Computed values

| compound | space group | functional | remark | result |
|---|---|---|---|---|
| trigonal Ta3C2O2 | P-3m1 | r²SCAN+rVV10 | the magnetic order is undecided | net magnetic moment μ 0.06 μ_B/atom |
| triclinic FeSrN2 | P-1 | r²SCAN | - | bulk modulus B 82 GPa |
| CaYCuSi3 | Fmmm | r²SCAN | - | imaginary part of the interband dielectric function at 3 eV 12; imaginary part of the interband dielectric function at 5 eV 8.4 |
| CaLaFe2Ge4 | P1 | r²SCAN | - | occupation n_5d per La atom 2.3; EF-referenced center of mass of the occupied La 5d partial DOS -2.64 eV; occupation n_4f per La atom 0.2; EF-referenced center of mass of the occupied La 4f partial DOS -1.65 eV; occupation n_3d per Fe atom 6.8; EF-referenced center of mass of the occupied Fe 3d partial DOS -2.53 eV |
| hexagonal Y2TeSeH2 | P-6m2 | HSE | - | calculated smallest valence-to-conduction band gap at the same k-point 2.269 eV |
| monoclinic NbBi2AgO6 | P2_1/c | r²SCAN | - | b-axis hole effective mass 0.93 m₀; effective mass of holes at 9° to the a-axis 1.0 m₀; mh at 9° to the (001) plane normal 1.9 m₀ |
| triclinic C14H10ClN3O3S | P-1 | r²SCAN+rVV10 | - | ΔE_hull 353 meV/atom; E_coh per atom 5.06 eV/atom; theoretical density 1.61 g/cm3 |
| monoclinic Al8Ga2Pt | C2/m | r²SCAN | - | atomic volume 17.2 A^3/atom |